Simulation summary

With r2SCAN meta-GGA, we obtain for Mn2FeRh2Pd2Pb (Pmmn) an atomic volume of 15.5 A^3/atom. Calculations on DyCo2B2 (I4/mmm) with r2SCAN meta-GGA yield a C11 of 360 GPa, a C12 of 107 GPa, a C13 of 80.3 GPa, a C33 of 213 GPa, a C44 of 104 GPa and a C66 of 167 GPa. With HSE06+D3(BJ), we obtain for ZnAl2SnO6 (P-3m1) (+0.8% biaxial strain in the (0001) plane) a computed min. direct gap of 0.469 eV. With r2SCAN meta-GGA, we obtain for a (211) slab of Ta3Sb (Pm-3n) a workfunction of 3.82 eV.